At the r2SCAN meta-GGA level, LiYS2 (space group R-3m) shows a conventional cell volume (hexagonal axes, Z = 3) of 245.2 Å³.
At the DFT (PBEsol) level, SnGeSi6 (space group Cm) shows a conventional cell volume of 350.6 Å³ and a number of formula units Z of 2.